Compound  Space group  System  Theory  Remark  Result  lab value
Bi3ZrNbO9  P21  -  HSE06  -  theoretical min. direct gap 4.26 eV; theoretical E_gap with SO coupling 3.64 eV; theoretical min. direct gap (incl. SOC) 3.80 eV  -
monoclinic CaIrZnGa  C2/m  -  r2SCAN  -  theoretical E_gap with SO coupling 0.00 eV  -
triclinic Na4CrO4  P-1  -  r2SCAN+U  -  volume 13.5 A^3/atom  -
trigonal CdHgSSe  P3m1  -  PET-OMat-S (machine-learned potential)  -  K0 46 GPa  -
monoclinic Y4MnS7  Cm  -  HSE06  -  theoretical min. direct gap 2.03 eV  -
chalcopyrite Ga2AsP  I-42d  holes  HSE06+SOC  -  maximum S²σ/τ at 300 K 10 ×10¹⁰ W/(m K² s); maximum S²σ/τ at 600 K 34 ×10¹⁰ W/(m K² s); maximum S²σ/τ at 900 K 67 ×10¹⁰ W/(m K² s)  -
orthorhombic SrPdSnSb  Cmcm  -  r2SCAN+rVV10  -  volume 26.1 A^3/atom  -
monoclinic Sr3IrAu  C2/m  -  r2SCAN  -  d ln μ/d ln V of the magnetic moment μ -1.05; inverse volume compressibility 24.7 GPa  -
MgGa2O4  R3m  -  r2SCAN  -  CBM effective mass 0.29 m₀  -
tetragonal KLi2AgI4  I-42m  -  r2SCAN+rVV10  -  EFG tensor eigenvalue Vzz for K 0.38 ×10²¹ V/m²; asymmetry parameter η of the K EFG tensor 0.00; K quadrupolar coupling constant CQ (absolute value) 0.559 MHz; maximum potassium nuclear quadrupole resonance (NQR) frequency 0.280 MHz; EFG tensor eigenvalue Vzz for Li 0.147 ×10²¹ V/m²; asymmetry parameter η of the Li EFG tensor 0.00  -
monoclinic Sc3AsTe3  P21/m  -  SevenNet-0 (machine-learned potential)  -  volume 27.0 A^3/atom  -
triclinic CuTcO4Br  P-1  -  r2SCAN  -  theoretical energy band gap 0.71 eV  -
Ta2NiRu  I4/mmm  -  r2SCAN  -  ωp 5.59 eV; RMS Fermi velocity 5.34 ×10⁵ m/s; ρ0 × λ 9.02 ×10⁻¹⁶ Ω m²; minimum plasma energy ħω_p 4.17 eV; maximum plasma frequency 6.17 eV; ρλ along the most favorable axis 7.38 ×10⁻¹⁶ Ω m²  -
HfxZr1−xN (x = 0.5)  Fm-3m  configurationally random alloy  r2SCAN  -  mixing energy per atom (ΔE_mix) -5.6 meV per atom; enthalpic interaction parameter -0.045 eV per shared site; density ρ 10.45 g/cm3; volume expansion relative to Vegard's rule 0.1 %  -
Hf0.3333O0.6667 glass  -  Zr_{Hf} defect  HSE06  this method missed its lab check; a learned potential made the glass; only 3 of 6 sites gave a value  standard deviation over sites of the vertical charge transition level above the VBM, charge -1 to 0 0.10 eV  -
orthorhombic HgZnTe2  Pmn21  -  r2SCAN+SOC  The undoped crystal's own electrons and holes change the coefficient by 10 μV/K or more up to 10¹⁸ per cm³ at 600 K and up to 10¹⁹ at 900 K, and the second set's often at heavier doping and lower temperature too. Those values, of which some even have their sign reversed, hang on the gap, and on giving electrons and holes the same relaxation time. r2SCAN usually makes a gap too narrow. HSE06 gives these bands a gap of 0.69 eV  carrier concentration n = p in the undoped material at 300 K 2.8e+15 per cm³; carrier concentration n = p in the undoped material at 600 K 2.2e+17 per cm³; carrier concentration n = p in the undoped material at 900 K 1.3e+18 per cm³  -
orthorhombic LaIrPt  Imma  -  r2SCAN  -  minimum Ir–Ir interatomic distance 2.46 Å; shortest Ir–Pt bond length 2.53 Å; shortest La–Ir bond length 3.22 Å  -
rhombohedral MgZr6O12  R-3  -  r2SCAN  -  EFG tensor eigenvalue Vzz for Mg 1.48 ×10²¹ V/m²; asymmetry parameter η of the Mg EFG tensor 0.00; Mg quadrupolar coupling constant CQ (absolute value) 7.12 MHz; maximum magnesium nuclear quadrupole resonance (NQR) frequency 2.14 MHz; EFG tensor eigenvalue Vzz for Zr 5.46 ×10²¹ V/m²; asymmetry parameter η of the Zr EFG tensor 0.76  -
hexagonal WC  P-6m2  electrons  HSE06+SOC  -  maximum S²σ/τ at 300 K 0.013 ×10¹⁰ W/(m K² s); maximum S²σ/τ at 600 K 0.028 ×10¹⁰ W/(m K² s); maximum S²σ/τ at 900 K 5e-06 ×10¹⁰ W/(m K² s)  -
half-Heusler TmNiBi  -  -  r2SCAN  -  K0 93 GPa  -
trigonal Nb2W3Mo4  P-3m1  -  PBEsol  -  formation energy from the elements -0.10 eV atom⁻¹  -
hexagonal Nb5Pt3O  P63/mcm  -  r2SCAN  -  L* value 80; CIE 1976 a* coordinate -1; CIELAB b* 4; CIE 1976 a,b chroma 5  -
orthorhombic ScIrSi  Pnma  -  r2SCAN  -  Sc 3d electron count per atom (filled states) 1.9; occupied Sc 3d band center relative to the Fermi level -2.46 eV; Ir 5d electron count per atom (filled states) 8.1; occupied Ir 5d band center relative to the Fermi level -3.50 eV; Si 3p electron count per atom (filled states) 3.0; occupied Si 3p band center relative to the Fermi level -3.98 eV  -
Na3Mn2SbO6  C2/m  (010) surface, ending in NaMn over 2 O  r2SCAN+U  -  specific surface energy 0.93 J/m^2  -
SiO2-Al2O3-P2O5 glass (22.1 mol% Al2O3 and 15.9 mol% P2O5, balance SiO2)  -  -  r2SCAN with HSE06's shift  a learned potential made the glass  theoretical optical gap E_opt from Tauc extrapolation 7.03 eV; RI at 633 nm 1.505  -
orthorhombic Mg4MoTeO10  Amm2  -  PBEsol  -  direction-averaged hole mass mh (harmonic mean) 2.002 m₀; Γ-point frequency of the computational cell's topmost phonon branch 828.8 cm⁻¹  -
orthorhombic CuNiGeS4  Imma  -  r2SCAN  -  m(Cu) -0.04 μB; m(Ni) 0.90 μB  -
tetragonal CaRuO4  I41/a  -  AM05  -  net magnetization 0.00 μ_B/atom  -
hexagonal HfFe3Ge2  P63/mmc  -  r2SCAN  -  K0 138 GPa  -
cubic ZnGa2Se4  Fd-3m  -  TASK  -  direction-averaged hole mass mh (harmonic mean) 0.574 m₀  -
β-MoSi2  P6222  -  r2SCAN  -  band gap pressure coefficient -1.9 meV/GPa; theoretical band-gap deformation potential dE_g/d ln V 0.43 eV; theoretical logarithmic volume derivative of the minimum direct bandgap -1.13 eV; inverse volume compressibility 221 GPa  MoSi2 (tetragonal, I4/mmm): bulk modulus = 188.7 GPa (298 K, about 95% dense, 5.966 g/cc)
monoclinic Ir2Al8Ge  C2/m  -  r2SCAN  -  formation energy from the elements -0.48 eV atom⁻¹  -